Computed values

Li8Te3SeO16 (P2) by SCAN -> E_f -1.68 eV atom⁻¹
AgCuZnSnTe4 (I-4), Ag monovacancy (V_Ag), at the chemical potential limit most favorable to the defect by r2SCAN+rVV10 with HSE06 band edges -> defect formation energy E^f for a mid-gap Fermi level 0.30 eV